{"compound": "K₃OBr", "space_group": "No. 127", "method": "r²SCAN+rVV10", "Br quadrupolar coupling constant C_Q (absolute value) [MHz]": 3.27, "frequency of the uppermost Br NQR line [MHz]": 1.75}
{"compound": "CoTa₄Si", "space_group": "No. 124", "method": "DFT (r2SCAN)", "heat of formation [eV/atom]": -0.41}
{"compound": "PdSrAs₂", "space_group": "No. 63", "method": "DFT (r2SCAN)", "bare Drude plasma energy [eV]": 4.47, "minimum principal-axis bare plasma energy ħω_p,min [eV]": 2.47, "first (lowest) plasmon energy [eV]": 12.61, "plasmonic quality factor −ε_1/ε_2 at 633 nm": 0.43, "total solar absorptance of an opaque surface [%]": 43, "daylight transmission at 10 nm thickness [%]": 49}
{"compound": "Dion–Jacobson Nb₂PrRbO₇", "space_group": "No. 74", "method": "DFT (r2SCAN)", "Nb quadrupolar coupling constant C_Q (absolute value) [MHz]": 31.3, "frequency of the uppermost Nb NQR line [MHz]": 5.10}
{"compound": "RbTlZrS3", "space_group": "P21/m", "method": "r²SCAN+rVV10 shifted to the HSE06 gap", "computed excess of the optical onset over the energy gap [eV]": 0.21, "photon energy at which the direct absorption coefficient reaches 10 μm⁻¹ [eV]": 2.80, "α at 589 nm (direct transitions only) [per μm]": 0.75, "ideal PCE at 0.5 μm absorber thickness (direct transitions only) [%]": 18.1}
{"compound": "ordered AgAlTe₁.₅S₀.₅", "space_group": "No. 5", "system": "n-type carriers", "method": "HSE06 with spin–orbit coupling", "largest ratio of power factor to scattering time at 300 K [×10¹⁰ W/(m K² s)]": 1.7, "largest ratio of power factor to scattering time at 600 K [×10¹⁰ W/(m K² s)]": 6.2, "largest ratio of power factor to scattering time at 900 K [×10¹⁰ W/(m K² s)]": 16}
{"compound": "CuNi₆W", "space_group": "No. 123", "method": "DFT (r2SCAN)", "average interband contribution to Im(ε) in the 800–2500 nm range": 66}
{"compound": "Mg2Pt9Sn", "space_group": "P4/mmm", "method": "DFT (r2SCAN)", "ε_2^inter(0.5 eV)": 63, "ε_2^inter(0.75 eV)": 45, "ε_2^inter(1 eV)": 30, "ε_2^inter(1.25 eV)": 26, "ε_2^inter(1.5 eV)": 31, "ε_2^inter(2 eV)": 35}